DD-r2SCANH gives a neutral Si vacancy (site 2 of 2) in LuSi2NbO8 [I-4] (48-atom cell) (remark: doubtful) a calculated largest gap near EF of 3.538 eV.